Simulation summary

AMSET without the carriers' screening of phonons (r²SCAN's bands fitted to HSE06's, with spin-orbit coupling) gives SnGe4Te4Se in No. 160 a p-type Seebeck coefficient S (10¹⁹ cm⁻³, 600 K, AMSET) of 331 μV K⁻¹ and a 1/τ_POP (holes, pure crystal, 600 K) of 34.7 per ps.